Simulation summary

formula & space group & theory & remark & result \\
\hline
La$_{2}$GeSi & Pmc2$_{1}$ & r2SCAN & - & cell volume 211.5 Å³; number of formula units Z 2 \\
LaPdGa$_{3}$ & I-4m2 & PET-MAD-S 1.6 (machine-learned potential) & - & cell volume (Z = 2) 194.4 Å³ \\
KNaZnO$_{2}$ & C2/c & PET-OMat-S (machine-learned potential) & - & cell volume (20 atoms) 314.2 Å³ \\
Hg$_{2}$SSe & Cm & PET-OMAD-S (machine-learned potential) & - & cell volume 432.2 Å³; number of atoms in the cell 16 \\
MoTlO4 & Cmmm & MACE-MPA-0 (machine-learned potential) & - & cell volume 161.7 Å³; number of formula units Z 2 \\
K$_{2}$Au$_{2}$SnS$_{4}$ & P-1 & revPBE+D3 & - & cell volume (Z = 2) 470.2 Å³ \\
Cu$_{2}$HgSiTe$_{2}$Se$_{2}$ & C2 & r2SCAN & - & cell volume 402.9 Å³; number of formula units Z 2 \\
BaBiS$_{2}$F & P4/nmm & PBEsol & - & cell volume 240.6 Å³; number of atoms in the cell 10 \\
Ba$_{2}$ZnBi$_{3}$ & Pmm2 & r2SCAN+rVV10 & - & cell volume (6 atoms) 220.7 Å³ \\
Na$_{2}$PtO$_{2}$ & Immm & LDA & - & cell volume 129.3 Å³; number of formula units Z 2 \\
As$_{2}$SeTe$_{2}$ & R3m & PBE+D4 & - & cell volume (hexagonal axes) 382.5 Å³; number of formula units Z 3; volume per atom 25.50 Å³ \\
RuAg3 & P-6m2 & BEEF-vdW & doubtful & cell volume (Z = 1) 68.93 Å³; volume per atom 17.23 Å³ \\